First-principles data

DFT-PBEsol gives Nb2MoW3Cr2N4 (space group I4mm) (remark: another spin order may be lower) a magnetic moment of 3.16 μB/formula unit.
DFT-r2SCAN gives Al₂NaPS₆ (space group I4/mcm, #140) a total magnetic moment per formula unit of 0.00 μB.
r2SCAN+U gives IrBO₃ (space group R3̄c, #167) a net magnetic moment of 0.00 μB per formula unit.
r2SCAN0 predicts that rutile germanium dioxide (space group P4₂/mnm, #136) has a magnetic moment of 0.00 μB per formula unit.
DFT-PBEsol predicts that Ga₂Ti (space group I4₁/amd, #141) has a magnetic moment of 0.00 μB/formula unit.
DFT-r2SCAN gives Ni3PaS4 (space group Pm-3n) a magnetic moment of 0.00 μB/formula unit.
DFT-r2SCAN predicts that YPd2Al (space group P63/mmc) has a net magnetic moment of 0.00 μB per formula unit.
DFT-r2SCAN predicts that CuAgNaF₆ (space group P4₂nm, #102) has a net moment per formula unit of 0.00 μB.
DFT-HSE06 predicts that Cr₂NbSe₅S (space group Cm, #8) (remark: another spin order may be lower) has a M_tot per f.u. of 5.44 μ_B.
DFT-r2SCAN gives SnTiSb (space group Fddd, #70) a total spin moment per formula unit of 0.00 μB.
DFT-r2SCAN predicts that Rh5Pt4 (space group I4/mmm) has a total spin moment of 0.00 μB per formula unit.
DFT-HSE06 gives TiAlPN₄ (space group R3, #146) a magnetic moment per formula unit of 0.00 μB.
DFT-r2SCAN gives SnLuRbO₄ (space group Pnma, #62) a net magnetisation of 0.00 μB per formula unit.
DFT-r2SCAN gives RhLaAs (space group I4₁md, #109) a total spin moment of 0.00 μB/formula unit.
DFT-r2SCAN predicts that CrSrN₂ (space group P2₁/c, #14) has a magnetic moment per formula unit of 0.00 μB.
DFT-r2SCAN predicts that Ni5Pt2Zn2 (space group P-1) has a net moment of 3.12 μB/formula unit.
DFT-r2SCAN gives V₃Mg₄CuO₁₂ (space group I4̄2d, #122) a net magnetic moment of 0.00 μB per formula unit.
DFT-r2SCAN predicts that SmZn3N3 (space group R3m) (remark: 4f moments left out) has a total spin moment of 0.00 μB per formula unit.
DFT-r2SCAN predicts that CuCrO₅As (space group C2/c, #15) has a magnetic moment of 2.0 μB per formula unit.
DFT-r2SCAN predicts that UInMg₂S₆ (space group R3, #146) has a net magnetisation of 1.0 μB per formula unit.
r2SCAN+U gives LiBa4U3O12 (space group Im-3m) a magnetic moment of 0.00 μB/formula unit.
DFT-HSE06 predicts that NaMoIn2F6 (space group I4/mmm) (remark: another spin order may be lower) has a total magnetic moment per formula unit of 3.0 μB.
DFT-r2SCAN gives L21 InMnAu₂ (remark: the magnetic order is undecided) a magnetic moment per formula unit of 4.30 μB.
DFT-HSE06 gives PdCo₂Fe₄Mn (space group P4/mmm, #123) (remark: another spin order may be lower) a total spin moment of 20.51 μB per formula unit.
PBE0 predicts that LaV2Al20 (space group Fd-3m) has a total magnetic moment of 0.43 μB/formula unit.
N12 predicts that Ir₁₂FeMn₃ (space group Im3̄m, #229) (remark: another spin order may be lower) has a net magnetisation of 7.80 μB per formula unit.
DFT-PBE predicts that TiBr2 (space group Fm-3m) (remark: another spin order may be lower) has a total magnetic moment per formula unit of 2.00 μB.
DFT-r2SCAN gives Co3Al2Si3O12 (space group Ia-3d) (remark: in its own antiferromagnetic order) a magnetic moment of 0.00 μB per formula unit.
DFT-r2SCAN predicts that CdBa₅Ge₃ (space group P6₃/mcm, #193) has a total spin moment per formula unit of 0.88 μB.
PBE0 gives NiMnP₂S₆ (space group C2, #5) (remark: another spin order may be lower) a total magnetic moment of 3.0 μB/formula unit.
DFT-PBEsol predicts that Zr₈Ge₇MoO₃₂ (space group I4̄, #82) has a net magnetisation of 0.00 μB per formula unit.
DFT-PBE predicts that Ir₄BaP₁₂ (space group Im3̄, #204) has a net magnetic moment of 0.00 μB per formula unit.